We ran r2SCAN meta-GGA on Cd1 Ge2 Sb4 Zn1 (space group I-4) and found that its lowest Γ-point phonon frequency excluding acoustic modes (imaginary reported as negative) is 44.56 cm-1.
We ran r2SCAN meta-GGA on the Os1 Re3 Y1 Zr1 (20-23) surface (space group P-6m2) and found that its surface formation energy is 2.74 J/m2.
When N4 Nb2 V1 Zr1 (space group P3m1) is calculated with DFT (PBEsol), the volume per atom is 10.2 Å^3/atom.
When Cr3 O5 Sr2 (space group Cmmm) is calculated with r2SCAN meta-GGA, the enthalpy of formation is -2.32 eV/atom.